DFT results

BiScO4 [#109] | r²SCAN | density: 6.79 g/cm³ | energy above competing phases: 40 meV/atom | cohesive energy: 5.06 eV/atom
NbWC2 [Pmm2], 3 + 3 superlattice | r²SCAN | density: 11.35 g/cm³ | mean distance to the nearest neighbour: 2.215 Å | lattice constant a: 2.852 Å | lattice constant b: 8.979 Å | lattice constant c: 5.158 Å | mean distance from W to its 6 nearest neighbours: 2.212 Å
Ti3V3Au2 [#25] | r²SCAN | density: 9.22 g/cm³
Cs2SiS3 [C2/m] | r2SCAN+rVV10 | density: 3.32 g/cm³ | energy above competing phases: -45 meV/atom | cohesive energy: 3.96 eV/atom